According to CHGNet 0.3.0 (machine-learned potential), α-LiBO₂ has a volume of the unit cell (Z = 4) of 158.9 Å³.